First-principles data

Sr₂Ca₂Sb₂S (space group I4/mmm), on the lattice of Sr2Ca2Bi2S by DFT-PBEsol => lowest zone-centre optic mode frequency (negative when imaginary) 43.91 cm^-1
NbW5Mo2 (space group I4/mmm) by rMS-RPBEl => atomic volume 16.0 A^3/atom
α-ZnSO₄, F-for-O substitution, site 4c at 0.13 0.25 0.77 by r2SCAN with HSE06 band edges (remark: By its imaginary polar vibration the perfect crystal would distort at 0 K, and these numbers are for the undistorted form) => transition level (+/-) above E_v 3.36 eV, transition level (+/-) below E_c 2.87 eV
C₈H₈Cu₃Na₂O₁₆ (space group P1̄) by r2SCAN+U+rVV10 => Curie–Weiss θ -72 K
RbCeBeSe3 (space group P21/m) by r2SCAN+rVV10 => E_form -1.58 eV/atom
Ti₃CrTe₈ (space group R3̄m), neutral Cr on the Ti site, 24-atom cell by PBEsol+DMFT => largest long-lived d-shell local moment in the paramagnetic state 3.371 Bohr magnetons, highest instantaneous on-site magnetic moment of the d electrons 3.597 Bohr magnetons
ordered LaIn₀.₂Ga₀.₈ (space group P4/mmm) by DFT-r2SCAN => worst-axis resistivity scaling figure of merit ρ_0 × λ 41.6 ×10⁻¹⁶ Ω m²
cubic indium phosphide (110)/rhombohedral RbSmS₂(101̄4) interface by r2SCAN+rVV10 with HSE06 band edges (remark: 4f levels left out) => ΔE_v (InP relative to RbSmS₂) 1.08 eV, ΔE_c (InP relative to RbSmS₂) -0.63 eV
Sr₂YSbO₆ (space group P2₁/c), (001) face, terminated by 2 O, with YSb beneath and, on the other side, O-terminated, with 2 Sr beneath by DFT-r2SCAN => average surface energy 1.23 J/m², position of filled surface states above the valence band edge 0.60 eV, lowest empty surface level below the bottom of the conduction band 1.43 eV, average tensile surface stress (τ_11 + τ_22)/2 1.2 N/m
Ba₄Sb₂S (space group I4/mmm) by DFT-HSE06 => E_form -1.42 eV/atom
SiO₂ (space group I4̄2d), compare: structure by PBEsol against the same structure relaxed again => PBEsol energy above the lower-energy polymorph reported for this attempt 314 meV atom⁻¹
ScCoRh₂C (space group P4/mmm) by DFT-r2SCAN => Sc 3d electron count per atom (filled states) 1.7, mean energy of the filled scandium 3d states measured from the Fermi level -3.06 eV, Co 3d electron count per atom (filled states) 7.8, mean energy of the filled cobalt 3d states measured from the Fermi level -2.09 eV, Rh 4d electron count per atom (filled states) 8.1, mean energy of the filled rhodium 4d states measured from the Fermi level -3.35 eV